DFT results

- manganese sulphate (MnSO4) (Pnma): r2SCAN+U and HSE06 largest ωLO among the polar modes 1245 cm^-1
- K3FeO3 (C2/m): r2SCAN+U and HSE06 largest ωLO among the polar modes 672 cm^-1
- Ca4CuP3 (P63/mmc): r2SCAN largest ωLO among the polar modes 363 cm^-1
- HgC4N2H4Cl2 (C2/m): r2SCAN and r2SCAN+rVV10 largest ωLO among the polar modes 3187 cm^-1
- Sr2Cu(AsO4)2 (C2/m): r2SCAN and HSE06 largest ωLO among the polar modes 924 cm^-1
- Y3BiRu4O14 (R-3m): PBEsol+U largest ωLO among the polar modes 679 cm^-1
- CsNiI3 (P63/mmc): r2SCAN+U+rVV10 and HSE06 largest ωLO among the polar modes 169 cm^-1
- ordered Sc2Se0.5S2.5 (C2/m): r2SCAN largest ωLO among the polar modes 426 cm^-1
- SrCaMnSe3 (Cmcm): r2SCAN+rVV10 and HSE06 largest ωLO among the polar modes 269 cm^-1
- lanthanum aluminum oxide (LaAlO3) (Imma): r2SCAN largest ωLO among the polar modes 730 cm^-1
- Ba3P4 (Fdd2): r2SCAN and r2SCAN+rVV10 largest ωLO among the polar modes 406 cm^-1
- potassium metaplumbate (K2PbO3) (Cmc21): r2SCAN largest ωLO among the polar modes 617 cm^-1
- CuPS4 (C2/c): r2SCAN and r2SCAN+rVV10 largest ωLO among the polar modes 631 cm^-1
- UV3O10 (P-1): r2SCAN+U and PBEsol+U largest ωLO among the polar modes 1006 cm^-1
- K3NaSn3Se8 (P4/nbm): r2SCAN and r2SCAN+rVV10 largest ωLO among the polar modes 268 cm^-1
- ScIn2AlO6 (R3): r2SCAN largest ωLO among the polar modes 706 cm^-1
- BaZnOTe (P63mc): r2SCAN and r2SCAN+rVV10 largest ωLO among the polar modes 579 cm^-1